Within DFT-r2SCAN, Mg2IrAg (Fm-3m) is found to have an energy above hull (E_hull) of 16 meV atom⁻¹, an E_coh per atom of 3.65 eV per atom, a DOS at the Fermi level of 0.33 per eV per atom, a γ_bare of 3.12 mJ/(mol K²), a volumetric mass density of 9.04 g/cm³ and a formation energy per atom including spin-orbit coupling of -0.274 eV per atom. Within DFT-r2SCAN, Ca2Zn3Ga (Cm) is found to have an energy above hull (E_hull) of 0.0 meV atom⁻¹, an E_coh per atom of 2.31 eV per atom, a DOS at the Fermi level of 0.38 per eV per atom, a γ_bare of 5.40 mJ/(mol K²) and a volumetric mass density of 4.62 g/cm³. CeYSbI2 (P3m1) was studied in r2SCAN+rVV10, where its energy above hull (E_hull) equals 2 meV atom⁻¹, its E_coh per atom equals 4.39 eV per atom, its DOS at the Fermi level equals 0.46 per eV per atom, its γ_bare equals 5.45 mJ/(mol K²), its volumetric mass density equals 5.52 g/cm³ and its formation energy per atom including spin-orbit coupling equals -1.502 eV per atom. Within DFT-r2SCAN, Ir2Zn (P-3m1) is found to have an energy above hull (E_hull) of 72 meV atom⁻¹, an E_coh per atom of 5.33 eV per atom, a DOS at the Fermi level of 0.67 per eV per atom, a γ_bare of 4.77 mJ/(mol K²), a volumetric mass density of 17.82 g/cm³ and a formation energy per atom including spin-orbit coupling of -0.093 eV per atom. ordered W0.5Mo0.5Rh2 (C2/m) was studied in DFT-r2SCAN, where its energy above hull (E_hull) equals 81 meV atom⁻¹, its E_coh per atom equals 6.07 eV per atom, its DOS at the Fermi level equals 1.01 per eV per atom, its γ_bare equals 7.14 mJ/(mol K²), its volumetric mass density equals 13.39 g/cm³ and its formation energy per atom including spin-orbit coupling equals -0.174 eV per atom. Within DFT-r2SCAN, BaMgAlSn2 (I-4m2) is found to have an energy above hull (E_hull) of 51 meV atom⁻¹, an E_coh per atom of 3.22 eV per atom, a DOS at the Fermi level of 0.41 per eV per atom, a γ_bare of 4.85 mJ/(mol K²), a volumetric mass density of 4.97 g/cm³ and a formation energy per atom including spin-orbit coupling of -0.450 eV per atom. Within DFT-r2SCAN, La2ZnGa (P4/mmm) is found to have an energy above hull (E_hull) of 41 meV atom⁻¹, an E_coh per atom of 3.52 eV per atom, a DOS at the Fermi level of 0.97 per eV per atom, a γ_bare of 9.12 mJ/(mol K²) and a volumetric mass density of 6.41 g/cm³. Within DFT-r2SCAN, Zr6Ge2B (P-62m) is found to have an energy above hull (E_hull) of 39 meV atom⁻¹, an E_coh per atom of 6.02 eV per atom, a DOS at the Fermi level of 0.69 per eV per atom, a γ_bare of 14.67 mJ/(mol K²) and a volumetric mass density of 6.80 g/cm³. Within DFT-r2SCAN, SrCaMg (P4/nmm) is found to have an energy above hull (E_hull) of 82 meV atom⁻¹, an E_coh per atom of 1.85 eV per atom, a DOS at the Fermi level of 1.02 per eV per atom, a γ_bare of 7.20 mJ/(mol K²) and a volumetric mass density of 2.03 g/cm³. AuCrSnSe3 (Cmcm) was studied in DFT-r2SCAN, where its energy above hull (E_hull) equals 43 meV atom⁻¹, its E_coh per atom equals 3.45 eV per atom, its DOS at the Fermi level equals 0.23 per eV per atom, its γ_bare equals 3.24 mJ/(mol K²), its volumetric mass density equals 7.21 g/cm³ and its formation energy per atom including spin-orbit coupling equals -0.480 eV per atom. Zr5Sn2Si2 (Cmce) was studied in DFT-r2SCAN, where its energy above hull (E_hull) equals 64 meV atom⁻¹, its E_coh per atom equals 5.69 eV per atom, its DOS at the Fermi level equals 0.59 per eV per atom, its γ_bare equals 12.51 mJ/(mol K²), its volumetric mass density equals 6.60 g/cm³ and its formation energy per atom including spin-orbit coupling equals -0.771 eV per atom. MgNiCoO4 (Imma) was studied in r2SCAN+U, where its energy above hull (E_hull) equals 28 meV atom⁻¹, its DOS at the Fermi level equals 0.07 per eV per atom, its γ_bare equals 1.19 mJ/(mol K²) and its volumetric mass density equals 5.04 g/cm³. Nb2V4Ga3N3 (C2/c) was studied in DFT-r2SCAN, where its energy above hull (E_hull) equals 47 meV atom⁻¹, its E_coh per atom equals 5.38 eV per atom, its DOS at the Fermi level equals 0.43 per eV per atom, its γ_bare equals 12.0 mJ/(mol K²) and its volumetric mass density equals 7.26 g/cm³. Ti5Rh4Cu (P4/mmm) was studied in DFT-r2SCAN, where its energy above hull (E_hull) equals 50 meV atom⁻¹, its E_coh per atom equals 5.55 eV per atom, its DOS at the Fermi level equals 0.98 per eV per atom, its γ_bare equals 23.1 mJ/(mol K²) and its volumetric mass density equals 8.09 g/cm³. Within DFT-r2SCAN, Mg2Pt4Zn3 (C2/m) is found to have an energy above hull (E_hull) of 51 meV atom⁻¹, an E_coh per atom of 4.07 eV per atom, a DOS at the Fermi level of 0.27 per eV per atom, a γ_bare of 5.67 mJ/(mol K²), a volumetric mass density of 12.79 g/cm³ and a formation energy per atom including spin-orbit coupling of -0.639 eV per atom. CsAg3Br6 (P1) was studied in r2SCAN+rVV10, where its energy above hull (E_hull) equals 57 meV atom⁻¹, its E_coh per atom equals 2.60 eV per atom, its DOS at the Fermi level equals 0.11 per eV per atom, its γ_bare equals 2.5 mJ/(mol K²) and its volumetric mass density equals 5.27 g/cm³. Within DFT-r2SCAN, Mg2CuAu (Fm-3m) is found to have an energy above hull (E_hull) of 40 meV atom⁻¹, an E_coh per atom of 3.04 eV per atom, a DOS at the Fermi level of 0.27 per eV per atom, a γ_bare of 2.52 mJ/(mol K²), a volumetric mass density of 7.86 g/cm³ and a formation energy per atom including spin-orbit coupling of -0.366 eV per atom. Ba2Pt4GeAs3 (P-4m2) was studied in DFT-r2SCAN, where its energy above hull (E_hull) equals 90 meV atom⁻¹, its E_coh per atom equals 4.75 eV per atom, its DOS at the Fermi level equals 0.55 per eV per atom, its γ_bare equals 12.9 mJ/(mol K²), its volumetric mass density equals 10.68 g/cm³ and its formation energy per atom including spin-orbit coupling equals -0.802 eV per atom. La2AuZn7 (P-4m2) was studied in DFT-r2SCAN, where its energy above hull (E_hull) equals 33 meV atom⁻¹, its E_coh per atom equals 2.57 eV per atom, its DOS at the Fermi level equals 0.78 per eV per atom, its γ_bare equals 18.4 mJ/(mol K²), its volumetric mass density equals 7.87 g/cm³ and its formation energy per atom including spin-orbit coupling equals -0.423 eV per atom. Within DFT-r2SCAN, Y2Ga (Pnma) is found to have an energy above hull (E_hull) of 31 meV atom⁻¹, an E_coh per atom of 4.21 eV per atom, a DOS at the Fermi level of 0.68 per eV per atom, a γ_bare of 4.80 mJ/(mol K²) and a volumetric mass density of 5.12 g/cm³. Within DFT-r2SCAN, Sc6Rh2O (P21/c) is found to have an energy above hull (E_hull) of 33 meV atom⁻¹, an E_coh per atom of 5.39 eV per atom, a DOS at the Fermi level of 0.72 per eV per atom, a γ_bare of 15.21 mJ/(mol K²) and a volumetric mass density of 4.95 g/cm³. Within DFT-r2SCAN, Zr4In2CO (P-3m1) is found to have an energy above hull (E_hull) of 100 meV atom⁻¹, an E_coh per atom of 5.90 eV per atom, a DOS at the Fermi level of 0.49 per eV per atom, a γ_bare of 9.28 mJ/(mol K²) and a volumetric mass density of 7.23 g/cm³. Ta2AuAl (I4/mmm) was studied in DFT-r2SCAN, where its energy above hull (E_hull) equals 37 meV atom⁻¹, its E_coh per atom equals 5.99 eV per atom, its DOS at the Fermi level equals 0.46 per eV per atom, its γ_bare equals 4.32 mJ/(mol K²), its volumetric mass density equals 14.51 g/cm³ and its formation energy per atom including spin-orbit coupling equals -0.285 eV per atom. VS4I (P-1) was studied in r2SCAN+rVV10, where its energy above hull (E_hull) equals 20 meV atom⁻¹, its E_coh per atom equals 3.65 eV per atom, its DOS at the Fermi level equals 0.31 per eV per atom, its γ_bare equals 4.44 mJ/(mol K²), its volumetric mass density equals 3.39 g/cm³ and its formation energy per atom including spin-orbit coupling equals -0.531 eV per atom.